formula; space group; system; theory; remark; result; experiment
Ir3Y2Ge5; Ibam, #72; -; DFT (r2SCAN); -; "real dielectric function ε1(633 nm) 5.6; imaginary permittivity ε″ at 633 nm 13"; -
WNbTe4; Cm, #8; -; r2SCAN+rVV10; without LO-TO splitting; highest phonon wavenumber at q = 0 (without LO–TO splitting) 257 cm⁻¹; -
In2PtCe; Cmcm, #63; -; DFT (r2SCAN); doubtful: the average over energy may be far from the value at the Fermi level itself, and can even change the other way; electronic DOS in a window of about ±0.2 eV centered on the Fermi energy 1.609 states/eV per atom; -
Al2In3La2; C2/m, #12; -; DFT (r2SCAN); -; "ε2^inter(3 eV) 15; ε2^inter(5 eV) 7.0"; -
MgAg2Ga3; Cmmm; -; DFT (r2SCAN); -; "hyperbolic bandwidth 0.00 eV; ⟨ε2^inter⟩ (800–2500 nm) 69"; -
SnMg2GeN4; I-42m, #121; -; DFT (r2SCAN); -; net magnetization 0.00 μ_B/atom; -
C10H8Cl2HgN2S2; C2/c; -; r2SCAN+rVV10; -; "number of 2p electrons per carbon atom in filled states 2.8; C 2p-band center vs. VBM (occupied states) -4.77 eV; number of 3p electrons per sulfur atom in filled states 3.8; S 3p-band center vs. VBM (occupied states) -2.73 eV; number of 3p electrons per chlorine atom in filled states 5.6; Cl 3p-band center vs. VBM (occupied states) -1.31 eV"; -
Sn3SiGe4; Pmm2, #25; at 1.5 GPa; DFT (r2SCAN); -; lowest ω_opt(Γ) (< 0 if imaginary) 40.13 cm⁻¹; -
GaZnNiCo; F-43m, #216; -; DFT (r2SCAN); -; "minimum Co–Ga interatomic distance 2.48 Å; minimum Co–Zn interatomic distance 2.48 Å; minimum Ni–Zn interatomic distance 2.48 Å"; -
ZnSiP2; P-4m2; -; DFT-PBEsol; -; ΔHf -0.27 eV per atom; ZnSiP2 (I-42d): formation enthalpy = -123.9 kJ/mol
AgZn2InS4; I-42m; -; DFT (r2SCAN); -; "linear pressure coefficient of Eg 40.3 meV/GPa; computed volume deformation potential of the band gap aV -2.79 eV; computed volume deformation potential of the minimum direct band gap -2.79 eV; bulk modulus of elasticity 69.2 GPa"; -
ZnPd4Sc5(101) surface; P4/mmm, #123; 9.6 Å film; BEEF-vdW; -; electronic DOS in a window of about ±0.2 eV centered on the Fermi energy 0.871 states/eV per atom; -
RhPtCu4; P4/mmm; -; DFT (r2SCAN); -; cell volume per atom 12.6 Å^3/atom; -
Bi2TbO4Br(001) surface; P4/mmm, #123; half a plane of Br termination above Bi; DFT (r2SCAN); -; outward shift δz of outer Br atoms with respect to mid-slab -0.28 Å; -
HgAl2Te4; I-4; electrons; HSE06+SOC; -; "Seebeck coefficient at 900 K and a carrier concentration of 1e+18 cm⁻³ -587 μV K⁻¹; Seebeck coefficient at 900 K and a carrier concentration of 1e+19 cm⁻³ -390 μV K⁻¹; Seebeck coefficient at 900 K and a carrier concentration of 1e+20 cm⁻³ -203 μV K⁻¹; Seebeck coefficient at 900 K and a carrier concentration of 1e+21 cm⁻³ -66 μV K⁻¹"; -
pyrochlore Zr2Bi2O7; -; -; DFT (r2SCAN); -; "elastic modulus c11 274 GPa; elastic modulus c12 112 GPa; elastic modulus c44 73.7 GPa"; -